| crystal | symmetry | case | theory | remark | result | expt. |
|---|---|---|---|---|---|---|
| Ge₀.₃₂Te₀.₁₈Se₀.₁₂S₀.₃₈ glass | - | - | r2SCAN+rVV10 | a learned potential made the glass | electronic dielectric constant 6.51; static dielectric constant 10.1 | - |
| Sr4ZnGa | P-1 | - | r²SCAN | - | volume 38.7 Å³ per atom | - |
| GaSe2 | - | I substituting for Se (2-fold site) in a sheet, 1 in 48 | vdW-DF | - | ionization potential 4.62 eV | - |
| Si | Ia-3 | electrons | HSE06 with spin–orbit coupling | - | Seebeck coefficient at 600 K (doping 1e+18 per cm³) 4 μV/K; Seebeck coefficient at 600 K (doping 1e+19 per cm³) -18 μV/K; Seebeck coefficient at 600 K (doping 1e+20 per cm³) -80 μV/K; Seebeck coefficient at 600 K (doping 1e+21 per cm³) -113 μV/K | - |
| Cu₅Al₂ | Cccm | - | r²SCAN | - | nearest neighbours (Cu–Cu) 2.47 Å; nearest neighbours (Cu–Al) 2.51 Å | - |
| L12 MnNi3 | Pm-3m | -0.8% biaxial strain in the (001) plane | rSCAN | - | net moment 1.37 μB per atom | unstrained Ni0.75Mn0.25 (Pm-3m): saturation moment per atom = 1.02 μB (atomically ordered) |
| Ta₂N(101̄0) with a FeNi₃(110) overlayer | - | - | r2SCAN+rVV10 | - | work of separation 4.20 J/m²; shortest distance across 1.90 Å; contact potential 0.19 eV | - |
| KTa(PO₄)₂ | P3̄ | - | r²SCAN | - | electrons per atom (filled shells, O 2p) 5.0; band centre from the valence band top (filled shells, O 2p) -2.79 eV | - |
| Y2CuP2O | C2/m | - | HSE | - | computed band gap 0.39 eV | - |
| CaY₂S₄ | Pnma | Li-for-Ca substitution, in the growth limit that most favours this defect | r2SCAN with HSE06 band edges | further charges may be stable | formation energy with Fermi level in mid gap 0.51 eV | - |
| HfCuGaAl | Pmmm | - | PET-MAD-S 1.6 (machine-learned potential) | - | volume 15.5 Å³ per atom | - |
| NiNb₂O₆ | P1 | - | r2SCAN+U | - | elastic constant (C45) 15.4 GPa; elastic constant (C46) -11.4 GPa; elastic constant (C56) -2.5 GPa | - |
| WTeS/WSSe vdW heterojunction | - | - | r2SCAN+rVV10 with HSE06 band edges | this method failed a lab check: barrier for holes | hole barrier from the lower sheet into the upper 0.771 eV | - |
| La₃Mg₂Ni₄ | C2/m | - | r²SCAN | - | absorption of a small sphere in water (400 to 700 nm) 16 μm²/μm³; absorption of a small sphere in water (700 to 1350 nm) 4.7 μm²/μm³ | - |
| TiTa2Mo5 | I4/mmm | - | r²SCAN | metallic, and in good metals electrons carry most of the heat | electronic thermal conductivity by Wiedemann Franz at 300 K 110 W/(m K); bulk over shear modulus 3.15; longitudinal sound speed 5.41 km/s; transverse sound speed 2.56 km/s; mean sound speed 2.88 km/s; Debye temperature 339 K; minimum lattice thermal conductivity 0.92 W/(m K) | - |
| GeO2 | I-42d | at 300 K | r²SCAN | - | lattice thermal conductivity within one 100 nm grain (a) 8.4 W/(m K); lattice thermal conductivity within one 100 nm grain (b) 8.4 W/(m K); lattice thermal conductivity within one 100 nm grain (c) 5.6 W/(m K) | - |
| Na3Mg2NpO6 | C2/m | - | r²SCAN | - | energy above hull 42 meV/atom; cohesive energy 4.98 eV/atom; density 5.29 g/cm³; formation energy with spin-orbit coupling -2.658 eV/atom | - |
| pyrochlore Sc2Si2O7 | Fd-3m | -2% biaxial strain in the (111) plane | GGA-PBEsol | - | energy relative to the unstrained cell 11.63 meV/atom; mean in-plane stress, positive in tension -10.53 GPa | - |
| TaMo2S5Se | P3m1 | - | rVV10 | - | bulk modulus 56 GPa | - |
| Pt₂AuZn | R3̄m | - | r²SCAN | - | elastic constant (C11) 294 GPa; elastic constant (C12) 148 GPa; elastic constant (C13) 154 GPa; elastic constant (C33) 254 GPa; elastic constant (C44) 29.8 GPa; elastic constant (C14) 11.9 GPa | - |
| orthorhombic Ba₂SiO₄ | - | - | r²SCAN | - | electron density of states mass 0.74 m_e; effective density of conduction states at 300 K 1.6e+19 per cm³; distance to the next conduction band 0.17 eV; hole mass 3.9 m_e; hole density of states mass 9.4 m_e; effective density of valence states at 300 K 7.2e+20 per cm³ | - |
| Rb₂Na₂CeO₄ | C2/m | - | r²SCAN | - | distance to the next valence band 0.08 eV | - |
| O-In-Ga-Zn glass (14.3 at.% In, 14.3 at.% Ga and 14.3 at.% Zn, balance O) | - | In vacancy | HSE | this method missed its lab check; a learned potential made the glass; often inside a band | standard deviation over sites of the vertical level above valence band (charge -2 to -3) 0.18 eV | - |
| Cs₂AuVS₄ | Fddd | - | r2SCAN+rVV10 | - | mean Bader basin volume (Cs) 37.7 Å³; mean Bader basin volume (Au) 24.2 Å³; mean Bader basin volume (V) 9.5 Å³; mean Bader basin volume (S) 31.3 Å³ | - |